First-principles data

* La₂NP [P2/c, monoclinic]: r²SCAN bulk over shear modulus 1.53, longitudinal sound speed 4.35 km/s, transverse sound speed 2.57 km/s, mean sound speed 2.85 km/s, Debye temperature 292 K, minimum lattice thermal conductivity 0.62 W/(m K)
* Eu2O3 [C2/m]: r²SCAN bulk over shear modulus 2.28, longitudinal sound speed 4.92 km/s, transverse sound speed 2.59 km/s, mean sound speed 2.90 km/s, Debye temperature 352 K, minimum lattice thermal conductivity 0.94 W/(m K); vs lab value: Eu2O3 (phase not stated): longitudinal speed of sound 5181 m/s (from Debye sound velocity with bulk modulus 147 GPa and density 7.42 g/cm3, nuclear resonant inelastic scattering), transverse speed of sound 2296 m/s (from Debye sound velocity with bulk modulus 147 GPa and density 7.42 g/cm3, nuclear resonant inelastic scattering)
* CuAu2F8 [P-1]: r2SCAN+rVV10 bulk over shear modulus 2.73, longitudinal sound speed 2.97 km/s, transverse sound speed 1.47 km/s, mean sound speed 1.65 km/s, Debye temperature 208 K, minimum lattice thermal conductivity 0.59 W/(m K)
* O₆RuSrTa [P312, trigonal]: r²SCAN bulk over shear modulus 2.30, longitudinal sound speed 5.21 km/s, transverse sound speed 2.73 km/s, mean sound speed 3.06 km/s, Debye temperature 376 K, minimum lattice thermal conductivity 1.0 W/(m K)
* MoTiV₄ [F4̄3m, cubic]: r²SCAN (remark: metallic, and in good metals electrons carry most of the heat) bulk over shear modulus 8.36, longitudinal sound speed 5.79 km/s, transverse sound speed 1.86 km/s, mean sound speed 2.12 km/s, Debye temperature 259 K, minimum lattice thermal conductivity 0.90 W/(m K)
* Ni₂Si₃W [Pmc2₁, orthorhombic]: r²SCAN (remark: metallic, and in good metals electrons carry most of the heat) bulk over shear modulus 1.71, longitudinal sound speed 6.53 km/s, transverse sound speed 3.74 km/s, mean sound speed 4.15 km/s, Debye temperature 529 K, minimum lattice thermal conductivity 1.4 W/(m K)
* In₂Ir₂Mg₃ [R3̄m, rhombohedral]: r²SCAN (remark: metallic, and in good metals electrons carry most of the heat) bulk over shear modulus 3.64, longitudinal sound speed 3.99 km/s, transverse sound speed 1.79 km/s, mean sound speed 2.02 km/s, Debye temperature 226 K, minimum lattice thermal conductivity 0.60 W/(m K)
* Zr2Pd4Au3 [C2/m]: r²SCAN (remark: metallic, and in good metals electrons carry most of the heat) bulk over shear modulus 2.95, longitudinal sound speed 4.37 km/s, transverse sound speed 2.11 km/s, mean sound speed 2.37 km/s, Debye temperature 275 K, minimum lattice thermal conductivity 0.73 W/(m K)
* C₁₀H₈N₁₄Zn [P1̄, triclinic]: r2SCAN+rVV10 bulk over shear modulus 2.46, longitudinal sound speed 3.71 km/s, transverse sound speed 1.90 km/s, mean sound speed 2.13 km/s, Debye temperature 287 K, minimum lattice thermal conductivity 0.86 W/(m K)
* Ga₂Mg₂Se₅ [P3̄m1, trigonal]: r2SCAN+rVV10 bulk over shear modulus 1.78, longitudinal sound speed 3.91 km/s, transverse sound speed 2.21 km/s, mean sound speed 2.46 km/s, Debye temperature 257 K, minimum lattice thermal conductivity 0.57 W/(m K)
* Li3AlH6 [R-3]: r²SCAN bulk over shear modulus 1.42, longitudinal sound speed 8.34 km/s, transverse sound speed 5.02 km/s, mean sound speed 5.56 km/s, Debye temperature 805 K, minimum lattice thermal conductivity 2.4 W/(m K)
* B₄Cr₂V [Immm, orthorhombic]: r²SCAN (remark: metallic, and in good metals electrons carry most of the heat) bulk over shear modulus 1.01, longitudinal sound speed 9.51 km/s, transverse sound speed 6.21 km/s, mean sound speed 6.81 km/s, Debye temperature 1007 K, minimum lattice thermal conductivity 3.0 W/(m K)
* Ca₂MoO₆Sn [P2₁/c, monoclinic]: r²SCAN bulk over shear modulus 2.12, longitudinal sound speed 7.27 km/s, transverse sound speed 3.91 km/s, mean sound speed 4.37 km/s, Debye temperature 565 K, minimum lattice thermal conductivity 1.6 W/(m K)
* TcBr3 [Pmmn]: r2SCAN+rVV10 bulk over shear modulus 2.00, longitudinal sound speed 2.40 km/s, transverse sound speed 1.32 km/s, mean sound speed 1.47 km/s, Debye temperature 145 K, minimum lattice thermal conductivity 0.31 W/(m K)
* CCuIrY₂ [P4/mmm, tetragonal]: r²SCAN (remark: metallic, and in good metals electrons carry most of the heat) bulk over shear modulus 1.94, longitudinal sound speed 5.15 km/s, transverse sound speed 2.85 km/s, mean sound speed 3.18 km/s, Debye temperature 356 K, minimum lattice thermal conductivity 0.86 W/(m K)
* Ga₂Pd₅Sc [I4/mmm, tetragonal]: r²SCAN (remark: metallic, and in good metals electrons carry most of the heat) bulk over shear modulus 2.49, longitudinal sound speed 5.00 km/s, transverse sound speed 2.56 km/s, mean sound speed 2.87 km/s, Debye temperature 346 K, minimum lattice thermal conductivity 0.92 W/(m K)
* Ni9InSn2 [P4/mmm]: r²SCAN (remark: metallic, and in good metals electrons carry most of the heat) bulk over shear modulus 2.14, longitudinal sound speed 5.50 km/s, transverse sound speed 2.95 km/s, mean sound speed 3.30 km/s, Debye temperature 422 K, minimum lattice thermal conductivity 1.2 W/(m K)
* B₂FeRu₅Zr₂ [P4/mbm, tetragonal]: r²SCAN (remark: metallic, and in good metals electrons carry most of the heat) bulk over shear modulus 1.90, longitudinal sound speed 6.61 km/s, transverse sound speed 3.68 km/s, mean sound speed 4.10 km/s, Debye temperature 516 K, minimum lattice thermal conductivity 1.4 W/(m K)
* ordered Cd₀.₅Zn₀.₅Se [Cm, monoclinic]: r2SCAN+rVV10 bulk over shear modulus 2.93, longitudinal sound speed 3.99 km/s, transverse sound speed 1.93 km/s, mean sound speed 2.17 km/s, Debye temperature 220 K, minimum lattice thermal conductivity 0.51 W/(m K)
* CrTi2Te6 [P-3m1]: r2SCAN+rVV10 (remark: metallic, and in good metals electrons carry most of the heat) bulk over shear modulus 1.77, longitudinal sound speed 3.12 km/s, transverse sound speed 1.77 km/s, mean sound speed 1.97 km/s, Debye temperature 196 K, minimum lattice thermal conductivity 0.41 W/(m K)
* AuRb₃Te₂ [R3̄c, rhombohedral]: r2SCAN+rVV10 bulk over shear modulus 3.58, longitudinal sound speed 2.17 km/s, transverse sound speed 0.98 km/s, mean sound speed 1.10 km/s, Debye temperature 92 K, minimum lattice thermal conductivity 0.18 W/(m K)
* Co₄FeGa₂V [R3̄m, rhombohedral]: r²SCAN (remark: metallic, and in good metals electrons carry most of the heat) bulk over shear modulus 1.92, longitudinal sound speed 6.22 km/s, transverse sound speed 3.45 km/s, mean sound speed 3.84 km/s, Debye temperature 504 K, minimum lattice thermal conductivity 1.4 W/(m K)
* AuNiY [C2/m, monoclinic]: r²SCAN (remark: metallic, and in good metals electrons carry most of the heat) bulk over shear modulus 3.38, longitudinal sound speed 3.90 km/s, transverse sound speed 1.80 km/s, mean sound speed 2.02 km/s, Debye temperature 227 K, minimum lattice thermal conductivity 0.59 W/(m K)
* GaLaSe₅Sr₂ [Cmc2₁, orthorhombic]: r2SCAN+rVV10 bulk over shear modulus 2.04, longitudinal sound speed 3.68 km/s, transverse sound speed 2.01 km/s, mean sound speed 2.24 km/s, Debye temperature 219 K, minimum lattice thermal conductivity 0.46 W/(m K)
* luzonite-type In₀.₂₅Ga₀.₇₅P: r²SCAN bulk over shear modulus 1.65, longitudinal sound speed 5.86 km/s, transverse sound speed 3.39 km/s, mean sound speed 3.77 km/s, Debye temperature 403 K, minimum lattice thermal conductivity 0.91 W/(m K)
* AlAsGeSr₂ [P2₁/m, monoclinic]: r2SCAN+rVV10 bulk over shear modulus 1.75, longitudinal sound speed 4.05 km/s, transverse sound speed 2.31 km/s, mean sound speed 2.56 km/s, Debye temperature 248 K, minimum lattice thermal conductivity 0.51 W/(m K)
* orthorhombic NiSe₂: r²SCAN bulk over shear modulus 1.59, longitudinal sound speed 4.73 km/s, transverse sound speed 2.77 km/s, mean sound speed 3.07 km/s, Debye temperature 344 K, minimum lattice thermal conductivity 0.81 W/(m K); vs lab value: NiSe2 (Pa-3): Debye temperature 297 K (calorimetric)
* B2 BiU: r2SCAN+rVV10 (remark: metallic, and in good metals electrons carry most of the heat) bulk over shear modulus 2.64, longitudinal sound speed 2.92 km/s, transverse sound speed 1.47 km/s, mean sound speed 1.64 km/s, Debye temperature 161 K, minimum lattice thermal conductivity 0.35 W/(m K)
* Er2V2O7 [Fd-3m]: r2SCAN+U bulk over shear modulus 2.12, longitudinal sound speed 6.93 km/s, transverse sound speed 3.73 km/s, mean sound speed 4.16 km/s, Debye temperature 554 K, minimum lattice thermal conductivity 1.6 W/(m K)
* CrW₃ [Fm3̄m, cubic]: r²SCAN (remark: metallic, and in good metals electrons carry most of the heat) bulk over shear modulus 1.97, longitudinal sound speed 5.42 km/s, transverse sound speed 2.98 km/s, mean sound speed 3.32 km/s, Debye temperature 402 K, minimum lattice thermal conductivity 1.0 W/(m K)
* Ba₃F₂O₅Sc₂ [I4/mmm, tetragonal]: r²SCAN bulk over shear modulus 2.16, longitudinal sound speed 5.47 km/s, transverse sound speed 2.93 km/s, mean sound speed 3.27 km/s, Debye temperature 387 K, minimum lattice thermal conductivity 0.99 W/(m K)
* PuH₂CP₂O₆ [C2/m, monoclinic]: r²SCAN bulk over shear modulus 1.52, longitudinal sound speed 4.32 km/s, transverse sound speed 2.56 km/s, mean sound speed 2.83 km/s, Debye temperature 371 K, minimum lattice thermal conductivity 1.0 W/(m K)